DFT results

Q: What does DFT-r2SCAN give for HfLaBa2O6 in No. 12 (remark: has imaginary modes)?
A: The min. phonon freq. (imag. as negative) is -33 cm-1.

Task: estimate the DFT-r2SCAN result for Bi3Cu2Sb3O14 in R-3m (remark: has imaginary modes).
Answer: min. phonon freq. (imag. as negative) -69 cm-1

Q: What does DFT-r2SCAN give for Mg2BaF7 in No. 65 (remark: has imaginary modes)?
A: The min. phonon freq. (imag. as negative) is -207 cm-1, the largest phonon frequency in the Brillouin zone is 591 cm-1 and the highest LO phonon frequency at Γ is 591 cm-1.

Q: What does DFT-r2SCAN give for Na2ZnV2O7 in P-421m (remark: has imaginary modes)?
A: The min. phonon freq. (imag. as negative) is -54 cm-1, the largest phonon frequency in the Brillouin zone is 995 cm-1 and the highest LO phonon frequency at Γ is 995 cm-1.

Task: estimate the DFT-r2SCAN result for Cu3Ti2 in No. 139 (remark: has imaginary modes).
Answer: min. phonon freq. (imag. as negative) -66 cm-1 and largest phonon frequency in the Brillouin zone 284 cm-1

Task: estimate the DFT-r2SCAN result for InAgF5 in No. 71 (remark: has imaginary modes).
Answer: min. phonon freq. (imag. as negative) -138 cm-1, largest phonon frequency in the Brillouin zone 640 cm-1 and highest LO phonon frequency at Γ 640 cm-1

Task: estimate the DFT-r2SCAN result for AgSnTeS4 in Imma (remark: has imaginary modes).
Answer: min. phonon freq. (imag. as negative) -158 cm-1 and largest phonon frequency in the Brillouin zone 300 cm-1

Task: estimate the r2SCAN+rVV10 result for Cd2Tl3I7 in No. 55 (remark: has imaginary modes).
Answer: min. phonon freq. (imag. as negative) -27 cm-1, largest phonon frequency in the Brillouin zone 170 cm-1 and highest LO phonon frequency at Γ 170 cm-1

Task: estimate the DFT-r2SCAN result for RhAuSr2O6 in No. 12 (remark: has imaginary modes).
Answer: min. phonon freq. (imag. as negative) -38 cm-1

Task: estimate the DFT-r2SCAN result for ilmenite silver metaantimonate (remark: has imaginary modes).
Answer: min. phonon freq. (imag. as negative) -18 cm-1, largest phonon frequency in the Brillouin zone 657 cm-1 and highest LO phonon frequency at Γ 652 cm-1

Task: estimate the DFT-r2SCAN result for LaBiCu2O2Te2 in P4mm (remark: has imaginary modes).
Answer: min. phonon freq. (imag. as negative) -21 cm-1

Q: What does DFT-r2SCAN give for NpTl2O4 in No. 139 (remark: has imaginary modes)?
A: The min. phonon freq. (imag. as negative) is -92 cm-1, the largest phonon frequency in the Brillouin zone is 762 cm-1 and the highest LO phonon frequency at Γ is 741 cm-1.

Task: estimate the DFT-r2SCAN result for NbAlSrO5 in No. 15 (remark: has imaginary modes).
Answer: min. phonon freq. (imag. as negative) -10 cm-1 and largest phonon frequency in the Brillouin zone 920 cm-1

Q: What does DFT-r2SCAN give for MoIn2Ba3O9 in No. 164 (remark: has imaginary modes)?
A: The min. phonon freq. (imag. as negative) is -62 cm-1 and the largest phonon frequency in the Brillouin zone is 790 cm-1.

Q: What does r2SCAN+rVV10 give for TiP2O6F2 in No. 164 (remark: has imaginary modes)?
A: The min. phonon freq. (imag. as negative) is -47 cm-1, the largest phonon frequency in the Brillouin zone is 1317 cm-1 and the highest LO phonon frequency at Γ is 1297 cm-1.

Task: estimate the DFT-r2SCAN result for Ti2Mg2SrO7 in No. 44 (remark: has imaginary modes).
Answer: min. phonon freq. (imag. as negative) -133 cm-1, largest phonon frequency in the Brillouin zone 854 cm-1 and highest LO phonon frequency at Γ 854 cm-1

Task: estimate the r2SCAN+U result for Ni3B7O13Cl in No. 219 (remark: has imaginary modes).
Answer: min. phonon freq. (imag. as negative) -110 cm-1 and largest phonon frequency in the Brillouin zone 1300 cm-1

Q: What does r2SCAN+rVV10 give for CrMn2S6 in No. 12 (remark: has imaginary modes)?
A: The min. phonon freq. (imag. as negative) is -130 cm-1 and the largest phonon frequency in the Brillouin zone is 369 cm-1.

Q: What does r2SCAN+U give for V3K3O8 in No. 164 (remark: has imaginary modes)?
A: The min. phonon freq. (imag. as negative) is -19 cm-1, the largest phonon frequency in the Brillouin zone is 1005 cm-1 and the highest LO phonon frequency at Γ is 1000 cm-1.

Q: What does r2SCAN+rVV10 give for LaAgP2Se6 in P-31c (remark: has imaginary modes)?
A: The min. phonon freq. (imag. as negative) is -29 cm-1 and the largest phonon frequency in the Brillouin zone is 461 cm-1.

Q: What does DFT-r2SCAN give for Zn3AgF8 in No. 8 (remark: has imaginary modes)?
A: The min. phonon freq. (imag. as negative) is -32 cm-1, the largest phonon frequency in the Brillouin zone is 552 cm-1 and the highest LO phonon frequency at Γ is 542 cm-1.

Task: estimate the DFT-r2SCAN result for Rh3SmSi2 in No. 191 (remark: has imaginary modes).
Answer: min. phonon freq. (imag. as negative) -127 cm-1 and largest phonon frequency in the Brillouin zone 478 cm-1

Q: What does r2SCAN+rVV10 give for CsGaCl4 in Pnma (remark: has imaginary modes)?
A: The min. phonon freq. (imag. as negative) is -11 cm-1, the largest phonon frequency in the Brillouin zone is 405 cm-1 and the highest LO phonon frequency at Γ is 405 cm-1.

Task: estimate the DFT-r2SCAN result for Ag4InF7 in P-1 (remark: has imaginary modes).
Answer: min. phonon freq. (imag. as negative) -29 cm-1, largest phonon frequency in the Brillouin zone 585 cm-1 and highest LO phonon frequency at Γ 581 cm-1